ScSiS (P3m1) (wavelength: 633, thickness: 10) was studied in DFT-PBEsol, where its CIELAB a* − b* equals 11.